Q: What does PBE give for TaMoIrCo5 [Amm2]?
A: The volume of the unit cell is 198.1 Å³, the number of formula units Z is 2 and the volume per atom is 12.38 Å³.

Task: estimate the PBEsol result for La2AgZn3 [#8].
Answer: unit cell volume 262.0 Å³, number of atoms in the cell 12 and volume per atom 21.83 Å³

Q: What does PBE+U give for CaPbTi2O6 [Amm2]?
A: The conventional cell volume (Z = 2) is 265.3 Å³.

Q: What does r²SCAN give for RbK2Au3P2 [#166]?
A: The unit cell volume (hexagonal axes) is 656.4 Å³ and the number of atoms in the cell is 24.

Q: What does r2SCAN+SOC give for KScCdF6 [#149]?
A: The unit cell volume is 155.3 Å³ and the number of atoms in the cell is 9.

Task: estimate the optB88-vdW result for SbBN2 [#35].
Answer: volume of the conventional unit cell 110.7 Å³ and number of atoms in the cell 8

Task: estimate the MS1 result for KCuCl2 [#122].
Answer: unit cell volume 398.2 Å³ and number of atoms in the cell 16

Task: estimate the SevenNet-l3i5 (machine-learned potential) result for BaNCOCl [#11].
Answer: cell volume V (Z = 2) 202.7 Å³

Q: What does LDA give for CuInSnO4 [#74]?
A: The cell volume V (Z = 4) is 345.0 Å³ and the volume per atom is 12.32 Å³.

Task: estimate the PET-OMat-S (machine-learned potential) result for Na4Co4PAs3 [Pmm2].
Answer: cell volume 208.3 Å³ and number of formula units Z 1

Q: What does r²SCAN give for In2HfO5 [#14]?
A: The unit cell volume is 400.6 Å³ and the number of atoms in the cell is 32.

Q: What does PBE give for Ca2TiTaO6 [#123]?
A: The unit cell volume is 124.5 Å³, the number of atoms in the cell is 10 and the volume per atom is 12.45 Å³.

Task: estimate the rVV10 result for Hf2S3Se [#156].
Answer: volume of the unit cell (6 atoms) 140.7 Å³

Task: estimate the r²SCAN result for Cu3AsSe4 [#121].
Answer: cell volume 342.2 Å³ and number of atoms in the cell 16

Q: What does AM05 give for wurtzite ZnTe?
A: The conventional cell volume (Z = 2) is 113.2 Å³.

Task: estimate the PET-OMat-S (machine-learned potential) result for Cd6Se4TeS [#21].
Answer: cell volume V 725.6 Å³ and number of formula units Z 2

Q: What does r²SCAN give for NbPd2Sn [Fm-3m]?
A: The volume of the conventional unit cell is 273.6 Å³ and the number of atoms in the cell is 16.

Q: What does r2SCAN+U give for MnTiO4 [#47]?
A: The volume of the conventional unit cell is 118.7 Å³ and the number of atoms in the cell is 12.

Q: What does PET-MAD-S 1.6 (machine-learned potential) give for InAlPSb [#156]?
A: The cell volume V is 109.9 Å³ and the number of atoms in the cell is 4.

Q: What does PBEsol give for FeNiB2 [#26]?
A: The unit cell volume is 61.41 Å³, the number of atoms in the cell is 8 and the volume per atom is 7.676 Å³.

Task: estimate the r²SCAN result for MnFe2Al [P4/mmm] (remark: doubtful).
Answer: unit cell volume 50.45 Å³ and number of formula units Z 1

Task: estimate the rigid-ion Morse (force field) result for SnSi3O8 [R3m].
Answer: conventional cell volume (hexagonal axes) 706.8 Å³ and number of formula units Z 3

Task: estimate the PBEsol result for Co3Cd2 [#123].
Answer: cell volume (Z = 2) 137.9 Å³

Task: estimate the HSE06 result for LiPdH [P4/mmm].
Answer: unit cell volume 30.34 Å³ and number of atoms in the cell 3